When PuOCl (tetragonal, P4/nmm) is measured, the formation enthalpy is -223.6 kcal/mol. r2SCAN+rVV10 predicts that PuOCl (space group R-3m) has an enthalpy of formation of -3.11 eV/atom.
r2SCAN gives VIrSn (space group F-43m) (remark: signs depend on the cell's orientation) a r<sub>41</sub>^el of -1.15 pm/V.